DFT results

Crystal & Space group & Method & Remark & Result \\
\hline
barium tantalum selenide (BaTaSe$_{3}$) & P6$_{3}$/mmc, no. 194 & r²SCAN + SOC & The undoped crystal's own electrons and holes change the coefficient by 10 μV/K or more up to 10²¹ per cm³ at 300 K, up to 10²¹ at 600 K and up to 10²¹ at 900 K, and the second set's often at heavier doping and lower temperature too. Those values, of which some even have their sign reversed, hang on the overlap, and on giving electrons and holes the same relaxation time. r2SCAN can close a real gap & a-axis electrical conductivity per relaxation time σ/τ of the undoped material at 300 K 43 ×10¹⁸ per Ω m s; a-axis electrical conductivity per relaxation time σ/τ of the undoped material at 600 K 43 ×10¹⁸ per Ω m s; a-axis electrical conductivity per relaxation time σ/τ of the undoped material at 900 K 42 ×10¹⁸ per Ω m s; σ$_{c}$/τ (undoped, 300 K) 210 ×10¹⁸ per Ω m s; σ$_{c}$/τ (undoped, 600 K) 200 ×10¹⁸ per Ω m s; σ$_{c}$/τ (undoped, 900 K) 190 ×10¹⁸ per Ω m s \\
Ba$_{2}$MgAsP & Cmc2$_{1}$, no. 36 & HSE06 + SOC & - & intrinsic electrical conductivity divided by the relaxation time at 900 K 0.0011 ×10¹⁸ per Ω m s \\
lithium calcium antimonide (LiCaSb) & Pnma, no. 62 & HSE06 + SOC & - & a-axis electrical conductivity per relaxation time σ/τ of the undoped material at 600 K 0.00021 ×10¹⁸ per Ω m s; a-axis electrical conductivity per relaxation time σ/τ of the undoped material at 900 K 0.011 ×10¹⁸ per Ω m s; ratio of b-axis electrical conductivity to relaxation time at 600 K without doping 0.00018 ×10¹⁸ per Ω m s; ratio of b-axis electrical conductivity to relaxation time at 900 K without doping 0.011 ×10¹⁸ per Ω m s; σ$_{c}$/τ (undoped, 600 K) 0.00015 ×10¹⁸ per Ω m s; σ$_{c}$/τ (undoped, 900 K) 0.0092 ×10¹⁸ per Ω m s \\
intermetallic Nb$_{5}$Ga$_{13}$ & Cmmm, no. 65 & HSE06 + SOC & - & a-axis electrical conductivity per relaxation time σ/τ of the undoped material at 300 K 180 ×10¹⁸ per Ω m s; a-axis electrical conductivity per relaxation time σ/τ of the undoped material at 600 K 180 ×10¹⁸ per Ω m s; a-axis electrical conductivity per relaxation time σ/τ of the undoped material at 900 K 180 ×10¹⁸ per Ω m s \\